Compound, Space group, System, Method, Result
TiIr2, #65, -, PBEsol+DMFT, electronic specific-heat coefficient γ 4.380 mJ/(mol K²)
rutile vanadium dioxide(101) surface (VO2), #136, film thickness 4.8 Å, PBEsol+DMFT, electronic specific-heat coefficient γ 12.210 mJ/(mol K²)
Sc2MgCBi, #123, -, r²SCAN, E_hull 16 meV/atom; cohesive energy (E_coh) 4.54 eV atom⁻¹; DOS at EF 0.37 per eV per atom; Sommerfeld parameter γ from the bare DOS at EF 4.40 mJ/(mol K²); mass density 5.99 g cm⁻³; spin-orbit-corrected formation energy per atom -0.587 eV atom⁻¹
In5Ga2Sn4, #10, -, r²SCAN, E_hull 133 meV/atom; cohesive energy (E_coh) 2.66 eV atom⁻¹; DOS at EF 0.44 per eV per atom; Sommerfeld parameter γ from the bare DOS at EF 11.4 mJ/(mol K²); mass density 7.03 g cm⁻³; spin-orbit-corrected formation energy per atom 0.134 eV atom⁻¹
Zn3Ga3Al, R-3, -, r²SCAN, E_hull 94 meV/atom; cohesive energy (E_coh) 2.27 eV atom⁻¹; DOS at EF 0.33 per eV per atom; Sommerfeld parameter γ from the bare DOS at EF 5.39 mJ/(mol K²); mass density 6.45 g cm⁻³
SrGaZr2N4, #63, -, r²SCAN, E_hull 75 meV/atom; cohesive energy (E_coh) 5.77 eV atom⁻¹; DOS at EF 0.19 per eV per atom; Sommerfeld parameter γ from the bare DOS at EF 3.68 mJ/(mol K²); mass density 6.19 g cm⁻³
Pd3Au, #139, under biaxial strain of -0.75% in the (100) plane, PBEsol+DMFT, electronic specific-heat coefficient γ 16.640 mJ/(mol K²)
Ni5Cu5Zn2, #12, -, r²SCAN, E_hull 55 meV/atom; cohesive energy (E_coh) 3.84 eV atom⁻¹; DOS at EF 0.52 per eV per atom; Sommerfeld parameter γ from the bare DOS at EF 14.8 mJ/(mol K²); mass density 9.16 g cm⁻³
Ti8C4ON3, #166, -, r²SCAN, E_hull 8 meV/atom; cohesive energy (E_coh) 6.94 eV atom⁻¹; DOS at EF 0.36 per eV per atom; Sommerfeld parameter γ from the bare DOS at EF 13.6 mJ/(mol K²); mass density 5.16 g cm⁻³
Y2Co, #12, -, r²SCAN, E_hull 26 meV/atom; cohesive energy (E_coh) 4.37 eV atom⁻¹; DOS at EF 0.60 per eV per atom; Sommerfeld parameter γ from the bare DOS at EF 4.23 mJ/(mol K²); mass density 5.24 g cm⁻³
Ba3CaAl8, R3m, -, r²SCAN, E_hull 71 meV/atom; cohesive energy (E_coh) 3.32 eV atom⁻¹; DOS at EF 0.50 per eV per atom; Sommerfeld parameter γ from the bare DOS at EF 14.0 mJ/(mol K²); mass density 3.76 g cm⁻³
manganese diphosphide (MnP2), #58, -, r²SCAN, E_hull 46 meV/atom; cohesive energy (E_coh) 3.73 eV atom⁻¹; DOS at EF 0.31 per eV per atom; Sommerfeld parameter γ from the bare DOS at EF 2.22 mJ/(mol K²); mass density 4.77 g cm⁻³